Computed values

compound  space group  system  theory  remark  result
CoNi5  C2/m  -2% biaxial strain in the (001) plane  PBEsol+DMFT  -  largest persistent d-electron local moment in the paramagnet 1.201 Bohr magnetons; maximum equal-time d-shell moment 1.722 Bohr magnetons; m*/m_band 2.362
Zn2NiSc3  P4/mmm  -  PBEsol+DMFT  -  largest persistent d-electron local moment in the paramagnet 0.060 Bohr magnetons; maximum equal-time d-shell moment 1.020 Bohr magnetons; m*/m_band 1.045
VCr2TiC2  P6_3/mmc  keeping the TiCr2AlC2 lattice  PBEsol+DMFT  -  largest persistent d-electron local moment in the paramagnet 0.541 Bohr magnetons; maximum equal-time d-shell moment 2.036 Bohr magnetons; m*/m_band 1.398
GaAlFe3Re3  Fmmm  -  PBEsol+DMFT  -  largest persistent d-electron local moment in the paramagnet 2.185 Bohr magnetons; maximum equal-time d-shell moment 2.533 Bohr magnetons
ScVO4  Cmcm  -  PBEsol+DMFT  -  largest persistent d-electron local moment in the paramagnet 0.032 Bohr magnetons; maximum equal-time d-shell moment 1.472 Bohr magnetons
Ni2PdCo  R3m  biaxially strained by +1.2% in the (0001) plane  PBEsol+DMFT  -  largest persistent d-electron local moment in the paramagnet 1.284 Bohr magnetons; maximum equal-time d-shell moment 1.787 Bohr magnetons; m*/m_band 2.789
MnZr3O  Pm-3m  under uniaxial strain of -3% in the [110] direction  PBEsol+DMFT  -  largest persistent d-electron local moment in the paramagnet 3.531 Bohr magnetons; maximum equal-time d-shell moment 3.696 Bohr magnetons
CuPdTi4  Cmmm  -  PBEsol+DMFT  -  largest persistent d-electron local moment in the paramagnet 0.103 Bohr magnetons; maximum equal-time d-shell moment 1.672 Bohr magnetons; m*/m_band 1.162
Sr2CuO4  I4/mmm  at 4 GPa  PBEsol+DMFT  -  largest persistent d-electron local moment in the paramagnet 0.041 Bohr magnetons; maximum equal-time d-shell moment 0.928 Bohr magnetons; m*/m_band 1.088
InPd4Cu  Cmmm  -  PBEsol+DMFT  -  largest persistent d-electron local moment in the paramagnet 0.019 Bohr magnetons; maximum equal-time d-shell moment 0.641 Bohr magnetons; m*/m_band 1.030
CrB4  Immm  -  PBEsol+DMFT  -  largest persistent d-electron local moment in the paramagnet 0.040 Bohr magnetons; maximum equal-time d-shell moment 1.779 Bohr magnetons; m*/m_band 1.109
Co2Mn2YLaSb4  C222  -  PBEsol+DMFT  -  largest persistent d-electron local moment in the paramagnet 2.770 Bohr magnetons; maximum equal-time d-shell moment 3.085 Bohr magnetons
Pt3MnY2Si4  P-4m2  substitutional Ni impurity at the Mn site, 1 out of 4  PBEsol+DMFT  -  largest persistent d-electron local moment in the paramagnet 2.991 Bohr magnetons; maximum equal-time d-shell moment 3.273 Bohr magnetons
V  Im-3m  -  PBEsol+DMFT  -  largest persistent d-electron local moment in the paramagnet 0.324 Bohr magnetons; maximum equal-time d-shell moment 1.928 Bohr magnetons; m*/m_band 1.347
ZnMnGe  P4/nmm  -  PBEsol+DMFT  not the ground state  largest persistent d-electron local moment in the paramagnet 2.630 Bohr magnetons; maximum equal-time d-shell moment 3.035 Bohr magnetons
Cu2NiCo  P2/m  substitutional Zn impurity at the Cu site (next to 2 Co, 6 Cu and 4 Ni), with 25% zinc  PBEsol+DMFT  -  largest persistent d-electron local moment in the paramagnet 1.020 Bohr magnetons; maximum equal-time d-shell moment 1.631 Bohr magnetons
Ag2Au5Mn  I4/mmm  -  PBEsol+DMFT  -  largest persistent d-electron local moment in the paramagnet 3.906 Bohr magnetons; maximum equal-time d-shell moment 3.985 Bohr magnetons
Ag3NiCo2  P3m1  -  PBEsol+DMFT  -  largest persistent d-electron local moment in the paramagnet 1.575 Bohr magnetons; maximum equal-time d-shell moment 1.849 Bohr magnetons
ZrVSi  P4/nmm  -  PBEsol+DMFT  -  largest persistent d-electron local moment in the paramagnet 0.178 Bohr magnetons; maximum equal-time d-shell moment 1.855 Bohr magnetons
TaMnCu6  P4/mmm  -  PBEsol+DMFT  -  largest persistent d-electron local moment in the paramagnet 3.386 Bohr magnetons; maximum equal-time d-shell moment 3.541 Bohr magnetons
FeIrMnGa  F-43m  -  PBEsol+DMFT  -  largest persistent d-electron local moment in the paramagnet 2.882 Bohr magnetons; maximum equal-time d-shell moment 3.230 Bohr magnetons
MoZn3N4  Pmn2_1  -  PBEsol+DMFT  -  largest persistent d-electron local moment in the paramagnet 0.000 Bohr magnetons; maximum equal-time d-shell moment 1.652 Bohr magnetons
RuCr3  Cmcm  -  PBEsol+DMFT  -  largest persistent d-electron local moment in the paramagnet 0.426 Bohr magnetons; maximum equal-time d-shell moment 2.046 Bohr magnetons; m*/m_band 1.364
Cu3As2O8  P-1  [100] axis strained by -2.25%, remaining dimensions unchanged  PBEsol+DMFT  not the ground state  largest persistent d-electron local moment in the paramagnet 0.892 Bohr magnetons; maximum equal-time d-shell moment 0.954 Bohr magnetons
AgNi3N  Pm-3m  biaxially strained by -1.5% in the (001) plane  PBEsol+DMFT  -  largest persistent d-electron local moment in the paramagnet 0.270 Bohr magnetons; maximum equal-time d-shell moment 1.055 Bohr magnetons; m*/m_band 1.756
Cd12V  Im-3  -  PBEsol+DMFT  -  largest persistent d-electron local moment in the paramagnet 3.796 Bohr magnetons; maximum equal-time d-shell moment 3.955 Bohr magnetons
Rh6Mn2B (111)  Fm-3m  8.9 Å thin film  PBEsol+DMFT  -  largest persistent d-electron local moment in the paramagnet 4.158 Bohr magnetons; maximum equal-time d-shell moment 4.235 Bohr magnetons
AlPt2Mn  Cmmm  -  PBEsol+DMFT  not the ground state  largest persistent d-electron local moment in the paramagnet 3.732 Bohr magnetons; maximum equal-time d-shell moment 3.856 Bohr magnetons
Pd5CrTe  P4/mmm  under 4 GPa pressure  PBEsol+DMFT  -  largest persistent d-electron local moment in the paramagnet 4.386 Bohr magnetons; maximum equal-time d-shell moment 4.466 Bohr magnetons
Co2TiAs2  P-3m1  under uniaxial strain of +1.5% in the [1-100] direction  PBEsol+DMFT  -  largest persistent d-electron local moment in the paramagnet 0.178 Bohr magnetons; maximum equal-time d-shell moment 1.619 Bohr magnetons; m*/m_band 1.347
LaMnSbO6  P312  at 9 GPa  PBEsol+DMFT  -  largest persistent d-electron local moment in the paramagnet 2.939 Bohr magnetons; maximum equal-time d-shell moment 3.141 Bohr magnetons
W3NbSe6Te2  P-6m2  -  PBEsol+DMFT  -  largest persistent d-electron local moment in the paramagnet 0.270 Bohr magnetons; maximum equal-time d-shell moment 1.755 Bohr magnetons; m*/m_band 1.129